Calculated properties

We ran DFT (PBEsol) on Li6AgAuO2 [#187] and found that its unit cell volume is 143.9 Å³ and its number of atoms in the cell is 10.
We ran MACE-MPA-0 (machine-learned potential) on La3Y3Zn3AlIn2 [#44] and found that its unit cell volume (24 atoms) is 634.3 Å³.